First-principles data

When Cu2SiSe4 (space group I-42m) ((110) plane strained biaxially by +2.4%, remaining dimensions unchanged) is calculated with PBEsol+DMFT, the linear specific heat coefficient γ is 15.400 mJ/(mol K²).

We ran PBEsol+DMFT on TaW3Co8 intermetallic (space group P-4m2) and found that its linear specific heat coefficient γ is 72.34 mJ/(mol K²).

We ran PBEsol+DMFT on marcasite-type RuN2 (under an applied pressure of 3 GPa) and found that its linear specific heat coefficient γ is 3.204 mJ/(mol K²).

We ran PBEsol+DMFT on δ-Al3Ni2 (under +0.75% shear between [1-100] and [0001]) and found that its linear specific heat coefficient γ is 3.355 mJ/(mol K²).

When NbZn2 intermetallic (space group P6/mmm) is calculated with PBEsol+DMFT, the linear specific heat coefficient γ is 2.754 mJ/(mol K²).

When a (10-10) film of Ti6CuTe2 (about 12 Å thick (on the ordered crystal's own axes), with Hf for the outermost Ti) is calculated with PBEsol+DMFT, the linear specific heat coefficient γ is 40.482 mJ/(mol K²).

We ran PBEsol+DMFT on MgRuAs (magnesium ruthenium arsenide) (space group P-62m) and found that its linear specific heat coefficient γ is 2.586 mJ/(mol K²).

We ran PBEsol+DMFT on the (100) facet of LaPd2GaGe (lanthanum palladium gallium germanide) (space group P4/nmm) (film thickness 6.5 Å) and found that its linear specific heat coefficient γ is 7.815 mJ/(mol K²).

We ran PBEsol+DMFT on Ti3InO (titanium indium oxide) (space group Cmcm) (under an applied pressure of 3 GPa) and found that its linear specific heat coefficient γ is 9.470 mJ/(mol K²).

We ran PBEsol+DMFT on La2OsRhSi4 (lanthanum osmium rhodium silicide) (space group Amm2) and found that its linear specific heat coefficient γ is 8.408 mJ/(mol K²).

We ran PBEsol+DMFT on MnFeZnAl3 (space group I4/mmm) and found that its linear specific heat coefficient γ is 38.490 mJ/(mol K²).

We ran PBEsol+DMFT on the (111) facet of L12 VCo3 (film thickness 4.0 Å) and found that its linear specific heat coefficient γ is 32.516 mJ/(mol K²).